Simulation summary

crystal  symmetry  functional  electron mean free path λ at 300 K (r2SCAN) [nm]
HfTiC2  R-3m  phonons alone in r2SCAN, at 300 K  20.9